{"formula": "hexagonal RbAu", "sg": "P63/mmc, No. 194", "case": "(11-24)-oriented surface", "xc": "r2SCAN", "surface formation energy [J/m2]": 0.18}
{"formula": "orthorhombic La2GeAs", "sg": "Cmcm, No. 63", "case": "(0 1 0)-oriented surface", "xc": "r2SCAN", "surface formation energy [J/m2]": 0.69}
{"formula": "zircon LuVO4", "case": "(1 0 0)-oriented surface, 10.5 Å thick layer", "xc": "r2SCAN+D3(BJ)-ATM", "remark": "doubtful: it includes the strain energy of another functional's geometry", "surface formation energy [J/m2]": 0.80}
{"formula": "tetragonal Mg3Rh4As", "sg": "I4/mmm, No. 139", "case": "(1 0 1)-oriented surface", "xc": "r2SCAN", "surface formation energy [J/m2]": 1.78}
{"formula": "Sc2As", "sg": "P4/nmm", "case": "(001) surface, 22.3 Å film", "xc": "PBEsol", "surface formation energy [J/m2]": 1.18}
{"formula": "tetragonal spinel LiZnNbO4", "sg": "P4322, No. 95", "case": "(1 1 0)-oriented surface, terminated by half a plane of Zn over Li2O2", "xc": "r2SCAN", "surface formation energy [J/m2]": 0.89}
{"formula": "tetragonal Mn3Ga2", "sg": "I4/mmm, No. 139", "case": "(1 0 5)-oriented surface", "xc": "r2SCAN", "surface formation energy [J/m2]": 1.20}
{"formula": "V4CrCo", "sg": "P4/mmm", "case": "(110) surface, 6.1 Å film", "xc": "r2SCAN+rVV10", "remark": "doubtful", "surface formation energy [J/m2]": 2.91}
{"formula": "orthorhombic Sc4TeS2", "sg": "Cmcm, No. 63", "case": "(1 3 1)-oriented surface", "xc": "r2SCAN+rVV10", "surface formation energy [J/m2]": 1.02}
{"formula": "monoclinic BiSn4PTe4", "sg": "Cm, No. 8", "case": "(1 0 1)-oriented surface", "xc": "r2SCAN", "surface formation energy [J/m2]": 0.21}
{"formula": "rhombohedral Pr6IrO12", "sg": "R-3, No. 148", "case": "(0001)-oriented surface", "xc": "r2SCAN", "surface formation energy [J/m2]": 0.81}
{"formula": "Ti2AlC MAX phase", "sg": "P63/mmc", "case": "(20-21) surface", "xc": "PBEsol", "surface formation energy [J/m2]": 2.31}